Simulation summary

## NiCo3Te8 [R-3m]
r2SCAN+rVV10 results
E above hull: 34 meV atom⁻¹
atomization energy per atom: 3.50 eV per atom
density of states at the Fermi energy: 0.40 per eV per atom
bare electronic specific heat coefficient γ: 11.3 mJ/(mol K²)
density ρ: 7.37 g/cm3
ΔE_f with SOC: -0.174 eV per atom

## spinel magnesium orthogermanate (Mg2GeO4)
r2SCAN, quasi-harmonic to first order, at constant pressure, with the electrons' part, if any results
r2SCAN isobaric heat capacity at 300 K: 124.6 J/(mol K)

## AlCuPtMg₃Y₃ [P6̄, No. 174]
DFT-r2SCAN results
E above hull: 10 meV atom⁻¹
atomization energy per atom: 3.94 eV per atom
density of states at the Fermi energy: 0.73 per eV per atom
bare electronic specific heat coefficient γ: 15.48 mJ/(mol K²)
density ρ: 5.19 g/cm3
ΔE_f with SOC: -0.527 eV per atom

## Ta₂LaGe₂ [I4/mmm, No. 139]
DFT-r2SCAN results
E above hull: 21 meV atom⁻¹
atomization energy per atom: 6.12 eV per atom
density of states at the Fermi energy: 0.32 per eV per atom
bare electronic specific heat coefficient γ: 3.80 mJ/(mol K²)
density ρ: 10.36 g/cm3
ΔE_f with SOC: -0.597 eV per atom